Simulation summary

C14 Laves phase TiCr2, Pt_Cr defect (6-fold site), site fraction 1/24; HSE12s; DOS within ~0.4 eV of EF 0.482 states/eV per atom
Pd4Au [Fmmm]; BEEF-vdW; DOS within ~0.4 eV of EF 1.546 states/eV per atom
GeSi5C5Sn [P3m1], under 20 GPa pressure; r²SCAN; DOS within ~0.4 eV of EF 0.106 states/eV per atom
SrLaZn2Si2 [C2/m]; GGA-PBEsol; DOS within ~0.4 eV of EF 0.470 states/eV per atom; E − E(P-3m1 ordering) 16.88 meV atom⁻¹
Zr2TiSn [P4/mmm]; LDA; DOS within ~0.4 eV of EF 1.164 states/eV per atom; maximum phonon frequency at Γ (simulation cell) 231.9 1/cm
Ag3Cd2BiO6 [C2/m], S_O defect (site 2 of 2), site fraction 1/18; HSE (remark: doubtful: the average over energy may be far from the value at the Fermi level itself, and can even change the other way); DOS within ~0.4 eV of EF 0.023 states/eV per atom
Ti8C3P2N3 [P-3m1], S_P defect, 16.7% S doping; r2SCAN+D3(BJ); DOS within ~0.4 eV of EF 0.295 states/eV per atom
IrPd2AgO6 [R3]; GGA-PBEsol; DOS within ~0.4 eV of EF 0.631 states/eV per atom; polycrystalline shear modulus in the Voigt-Reuss-Hill approximation 20.31 GPa; Hill Young's modulus EH 58.51 GPa; elastic stiffness constant C11 244.3 GPa; elastic stiffness constant C12 163.1 GPa; elastic stiffness constant C13 136.7 GPa